Calculated properties

## triclinic In2La2LiMg2Pt (space group P1)
MACE-MPA-0 (machine-learned potential) results
unit-cell volume: 192.4 Å³
number of atoms in the cell: 8
volume per atom: 24.05 Å³

## monoclinic boron phosphate (BPO4) (space group Cc)
HSE06 results
unit-cell volume (24 atoms): 259.4 Å³
volume per atom: 10.81 Å³